Computed values

compound & symmetry & functional & BTE-calculated LTC along the a axis at 300 K using r2SCAN [W m⁻¹ K⁻¹] & κ$_{L}$ along b at 300 K (r2SCAN, phonon BTE) [W m⁻¹ K⁻¹] & κ$_{ph}$ ∥ c (300 K, BTE, r2SCAN) [W m⁻¹ K⁻¹] & phonon MFP at 50% of cumulative κ$_{L}$ at 300 K from the Boltzmann transport equation with r2SCAN [nm] & lattice contribution to the thermal conductivity at 300 K (directional average, single isotope per element, r2SCAN + BTE) [W m⁻¹ K⁻¹] & relative weight of four-phonon processes in the scattering of heat-conducting phonons at 300 K (r2SCAN Boltzmann transport) [%] \\
\hline
orthorhombic Ga1 Mg1 N1 O1 & Pca2$_{1}$, no. 29 & r2SCAN meta-GGA & 55.36 & 41.44 & 65.38 & 177.8 & 57.28 & 2.8 \\